{"formula": "AgTaWO6", "sg": "R3", "xc": "HSE06 hybrid DFT", "IR intensity of the strongest mode (HSE06) [km/mol per formula unit]": 5426, "volume-normalized sum of all IR mode intensities calculated with HSE06 [km/mol per Å³]": 157.98, "HSE06 intensity of the strongest IR band as a share of the total IR intensity [%]": 29, "frequency of the highest optical mode at Γ calculated with the HSE06 hybrid functional, neglecting LO–TO splitting [cm^-1]": 1023}